Task: estimate the PET-MAD scaled to r²SCAN, in a cluster expansion on structures that the potential relaxed and DFT didn't result for CuIn2PS2 (space group I-4m2) (pair: Cu In).
Answer: order–disorder transition temperature from an MLIP-based cluster expansion scaled to DFT 1530 K, antisite defect fraction xAS(1000 K) from a DFT-scaled MLFF cluster expansion 17.2 % and DFT-scaled ordering energy (ML potential cluster expansion) 69 meV atom⁻¹